Calculated properties

compound & symmetry & case & method & remark & work function Φ [eV] \\
\hline
Sr$_{2}$Rh$_{5}$B$_{4}$(001) & No. 69 & outermost layer Sr, subsurface 2 B & DFT (r2SCAN) & - & 1.34 \\
Zr$_{3}$Nb$_{2}$N$_{5}$(100) & No. 12 & 18.4-Å-thick slab & vdW-DF-C09 & - & 4.25 \\
Ti4NiGaN2 & P-6m2 & (11-20) surface, 5.9 Å film & DFT (r2SCAN) & - & 3.22 \\
Ti$_{3}$Mn$_{2}$Cu(001) & No. 123 & outermost layer Cu, subsurface Ti & DFT (r2SCAN) & - & 4.33 \\
PtSnSe(021) & No. 29 & outermost layer half a layer of Se, subsurface Pt & DFT (r2SCAN) & - & 4.88 \\
Hf$_{5}$In(10-10) & No. 189 & 14.1-Å-thick slab & DFT (r2SCAN) & - & 3.18 \\
CuGaSn(11-20) & No. 166 & 10.7-Å-thick slab & r²SCAN+rVV10 & - & 4.50 \\
Ti$_{2}$CO(110) & No. 141 & 4.5-Å-thick slab & vdW-DF2 & - & 3.31 \\
Cu$_{7}$Ge(001) & No. 59 & - & DFT (r2SCAN) & - & 4.71 \\
Ti$_{4}$CoZn$_{3}$(110) & No. 123 & 8.5-Å-thick slab & DFT-PBEsol & - & 4.29 \\
V$_{3}$Cr$_{2}$GaSn$_{2}$(211) & No. 87 & - & DFT (r2SCAN) & - & 3.81 \\
Cr$_{3}$SnN(110) & No. 115 & outermost layer 2 Cr, subsurface CrSnN & DFT (r2SCAN) & - & 3.68 \\
Y$_{3}$MnAl$_{3}$Ge$_{2}$(10-10) & No. 189 & 17.9-Å-thick slab & optB88-vdW & not the ground state & 2.88 \\
MgAg$_{3}$Zn$_{3}$(0001) & No. 176 & 9.0-Å-thick slab & DFT (LDA) & - & 4.32 \\
δ-Ni$_{3}$Sb(010) & - & outermost layer 2 Ni, subsurface NiSb & DFT (r2SCAN) & - & 4.60 \\
C15 LaRh$_{2}$(110) & - & outermost layer half a layer of Rh, subsurface LaRh & DFT (r2SCAN) & - & 3.49 \\
EuCu$_{4}$Al$_{8}$(110) & No. 139 & outermost layer 2 Al, subsurface 2 Al and 2 Cu & DFT (r2SCAN) & - & 4.39 \\
CoGeS(100) & No. 14 & outermost layer S, subsurface Co & DFT (r2SCAN) & - & 5.08 \\
Sc$_{2}$OsPd(331) & No. 225 & - & r²SCAN+rVV10 & - & 3.85 \\
Nb$_{7}$Mo(100) & No. 123 & outermost layer 4 Nb, subsurface Nb$_{3}$Mo & DFT (r2SCAN) & - & 3.57 \\
ZrCoP(112) & No. 62 & NSP calculation & DFT (r2SCAN) & - & 3.91 \\
Pd$_{5}$Ni(110) & No. 123 & 5.8-Å-thick slab & DFT-PBEsol & - & 5.15 \\
Co$_{2}$FeAl(103) & No. 123 & - & DFT (r2SCAN) & - & 4.57 \\
SrPtAuAl$_{5}$(011) & No. 44 & outermost layer half a layer of Sr, subsurface Al and Au & DFT (r2SCAN) & - & 2.96 \\